crystal & symmetry & case & theory & remark & result & measured \\
\hline
RbCdYBrCl$_{5}$ & P1 & - & DFT (r2SCAN) & - & formation energy -2.12 eV atom⁻¹ & - \\
Pd2ZrSn & Fm-3m & - & r2SCAN+D4 & - & formation energy -0.77 eV atom⁻¹ & - \\
LaLuAg$_{2}$Cu$_{2}$Zn$_{6}$ & Imm2 & (010)-plane biaxial strain: +1.6%, cell clamped out of plane & DFT (r2SCAN) & - & frequency of the lowest Γ-point optical mode (negative values denote imaginary frequencies) 48.17 1/cm & - \\
USb2O6 & C2/m & (11-1) surface, ending in 2 O over O & r2SCAN+rVV10 & - & Δz of surface O (positive away from the slab center) -0.03 Å & - \\
SrCa3Mg8 & R3m & - & DFT (r2SCAN) & - & V/N 29.1 Å3/atom & - \\
Ca$_{2}$PdZn$_{2}$ & Immm & - & DFT (r2SCAN) & metallic, and in good metals electrons carry most of the heat & electronic contribution to the thermal conductivity at 300 K (Wiedemann–Franz law) 37 W/m·K; K/G 2.39; longitudinal wave speed c$_{L}$ 4.11 km s⁻¹; transverse sound velocity 2.13 km s⁻¹; average sound speed v$_{avg}$ 2.38 km s⁻¹; Debye temperature 254 K; minimum lattice thermal conductivity κ$_{min}$ 0.60 W/m·K & - \\
Al$_{2}$IrO$_{6}$ & Pnnm & - & DFT (r2SCAN) & - & formation energy -2.04 eV atom⁻¹ & - \\
a-Ga$_{0.8}$La$_{0.2}$O$_{1.5}$ gate dielectric on 4H-SiC & - & - & dielectric-dependent PBE0 & a learned potential made the glass & theoretical gate dielectric bandgap 5.055 eV & - \\
amorphous Si67B33 oxide & - & - & r2SCAN with HSE06's shift & a learned potential made the glass & theoretical E$_{Tauc}$ 8.303 eV; n at 633 nm 1.458 & - \\
C$_{15}$H$_{11}$Cl$_{2}$NO$_{4}$ & P$\bar{1}$ & - & r2SCAN+rVV10 & - & V$_{zz}$(N) -2.46 ×10²¹ V/m²; nitrogen electric field gradient (EFG) asymmetry parameter 0.01; size of the N NMR quadrupolar coupling C$_{Q}$ 1.22 MHz; maximum nitrogen nuclear quadrupole resonance (NQR) frequency 0.916 MHz & - \\
CaIrZnIn & Cmc2$_{1}$ & - & DFT (r2SCAN) & - & real part of the relative permittivity at 633 nm -9.5; imaginary permittivity ε″ at 633 nm 17 & - \\
rhombohedral BiI$_{3}$ & - & - & revTPSS & it relaxed far from the starting structure & formation energy -0.49 eV atom⁻¹ & formation enthalpy = -150.6 kJ/mol, or -0.3902 eV/atom (298 K) \\